Calculated properties

Compound; Space group; Method; Remark; Result
rhombohedral SnSc2Te; R-3m; r2SCAN; -; "mass per unit volume 5.41 g cm⁻³; signed distance to the hull of all other phases (positive above) 38 meV atom⁻¹; cohesion energy 4.39 eV per atom; density of states at the Fermi energy 0.19 per eV per atom"
Ba4PdTi2O10; Cmce; r2SCAN; without LO-TO splitting; highest Γ-point phonon frequency 805 cm-1
orthorhombic barium tetratitanate (BaTi4O9); Pmmn; a fit to the RPA's screening (on r2SCAN's bands); -; screening parameter μ 1.39 Å⁻¹
trigonal AlCuNiZr; P-3m1; r2SCAN; -; calculated E_gap 0.00 eV